Formula, Space group, Case, Method, Result
PbLa3VO8, Cmcm, at T = 600 K, r2SCAN meta-GGA, frequency below which heat is carried (50%) 47 cm-1; frequency below which heat is carried (90%) 389 cm-1
AlB2-type ScB2, P6/mmm, at T = 600 K, r2SCAN meta-GGA, frequency below which heat is carried (50%) 178 cm-1; frequency below which heat is carried (90%) 577 cm-1
SrBON, P2_1/c, at T = 600 K, r2SCAN meta-GGA, frequency below which heat is carried (50%) 55 cm-1; frequency below which heat is carried (90%) 166 cm-1
NbP4O12, C2/c, at T = 300 K, r2SCAN meta-GGA, frequency below which heat is carried (50%) 51 cm-1
Li4Al3Si3O12Cl, P-43n, at T = 300 K, r2SCAN meta-GGA, frequency below which heat is carried (50%) 50 cm-1; frequency below which heat is carried (90%) 141 cm-1
ordered Hf0.5Zr0.5O2, I4_1md, at T = 300 K, r2SCAN meta-GGA, frequency below which heat is carried (50%) 72 cm-1; frequency below which heat is carried (90%) 228 cm-1
BaGa2SiSe6, P1, at T = 300 K, r2SCAN+rVV10, frequency below which heat is carried (50%) 30 cm-1; frequency below which heat is carried (90%) 97 cm-1
LaTaO4, C2/c, at T = 300 K, r2SCAN meta-GGA, frequency below which heat is carried (50%) 66 cm-1; frequency below which heat is carried (90%) 340 cm-1
Sr2ZnAsP, Cmc2_1, at T = 300 K, r2SCAN+rVV10, frequency below which heat is carried (50%) 45 cm-1; frequency below which heat is carried (90%) 128 cm-1
wurtzite-stannite Cu2MnGeSe4, -, at T = 300 K, r2SCAN meta-GGA, frequency below which heat is carried (50%) 29 cm-1; frequency below which heat is carried (90%) 76 cm-1
Mg2NiWO6, R3, at T = 600 K, r2SCAN+U, frequency below which heat is carried (50%) 61 cm-1; frequency below which heat is carried (90%) 137 cm-1
KYBeF6, P2_1/m, at T = 300 K, r2SCAN meta-GGA, frequency below which heat is carried (90%) 350 cm-1
RbAgSe4, P2_12_12_1, at T = 300 K, r2SCAN+rVV10, frequency below which heat is carried (50%) 21 cm-1; frequency below which heat is carried (90%) 50 cm-1
Ta5Ge3, I4/mcm, at T = 600 K, r2SCAN meta-GGA, frequency below which heat is carried (50%) 62 cm-1; frequency below which heat is carried (90%) 122 cm-1
cubic perovskite KMgH3, -, at T = 600 K, r2SCAN meta-GGA, frequency below which heat is carried (50%) 95 cm-1; frequency below which heat is carried (90%) 541 cm-1
YMgInS4, Imma, at 300 K, r2SCAN meta-GGA, frequency below which heat is carried (50%) 41 cm-1; frequency below which heat is carried (90%) 108 cm-1
La3CoO6, Cmc21, at 300 K, r2SCAN+U, frequency below which heat is carried (50%) 44 cm-1; frequency below which heat is carried (90%) 138 cm-1
Mg2ZnRuO6, R3, at T = 300 K, r2SCAN meta-GGA, frequency below which heat is carried (50%) 63 cm-1; frequency below which heat is carried (90%) 174 cm-1
CaHfV2O8, I-4m2, at T = 600 K, r2SCAN meta-GGA, frequency below which heat is carried (50%) 73 cm-1; frequency below which heat is carried (90%) 326 cm-1
ordered MoSe1.5S0.5, P3m1, at T = 600 K, r2SCAN+rVV10, frequency below which heat is carried (50%) 78 cm-1; frequency below which heat is carried (90%) 139 cm-1
Li2Ti3O7, P2_1/m, at T = 300 K, r2SCAN meta-GGA, frequency below which heat is carried (50%) 74 cm-1; frequency below which heat is carried (90%) 292 cm-1
zircon-type LuVO4, I4_1/amd, at T = 300 K, r2SCAN meta-GGA, frequency below which heat is carried (50%) 66 cm-1; frequency below which heat is carried (90%) 220 cm-1
Ga2Se2S, Cc, at T = 300 K, r2SCAN meta-GGA, frequency below which heat is carried (50%) 31 cm-1; frequency below which heat is carried (90%) 90 cm-1
La2NiMnO6, P21/c, at 300 K, r2SCAN+U, frequency below which heat is carried (50%) 62 cm-1; frequency below which heat is carried (90%) 233 cm-1
Ba2YAlO5, P2_1/c, at T = 300 K, r2SCAN meta-GGA, frequency below which heat is carried (50%) 43 cm-1; frequency below which heat is carried (90%) 263 cm-1
BP3N6, P2_1/c, at T = 600 K, r2SCAN meta-GGA, frequency below which heat is carried (50%) 120 cm-1; frequency below which heat is carried (90%) 307 cm-1
BiFe2ScO6, R3, at T = 300 K, r2SCAN+U, frequency below which heat is carried (50%) 45 cm-1; frequency below which heat is carried (90%) 204 cm-1
Ge2S3, Pnma, at T = 300 K, r2SCAN+rVV10, frequency below which heat is carried (50%) 59 cm-1; frequency below which heat is carried (90%) 145 cm-1
Ag3TaTe4, P-43m, at T = 300 K, r2SCAN+rVV10, frequency below which heat is carried (50%) 18 cm-1; frequency below which heat is carried (90%) 36 cm-1
Ba2FeRuO6, Fm-3m, at T = 600 K, r2SCAN+U, frequency below which heat is carried (50%) 81 cm-1; frequency below which heat is carried (90%) 266 cm-1
brownmillerite-type Sr2Fe2O5, Ima2, at T = 300 K, r2SCAN+U, frequency below which heat is carried (50%) 51 cm-1; frequency below which heat is carried (90%) 341 cm-1
SrYAgSe2S, Cmcm, at T = 300 K, r2SCAN meta-GGA, frequency below which heat is carried (50%) 40 cm-1; frequency below which heat is carried (90%) 129 cm-1